First-principles data

According to HSE06, LaSmN2 [P4/mmm] (remark: doubtful: the run may have ended in a false, metastable or unconverged electronic or spin state) has a unit-cell volume (4 atoms) of 69.93 Å³.
At the PET-OMat-S+D3(BJ) (machine-learned potential) level, orthorhombic ZrSnO<sub>4</sub> [#65] shows a unit cell volume (12 atoms) of 152.4 Å³.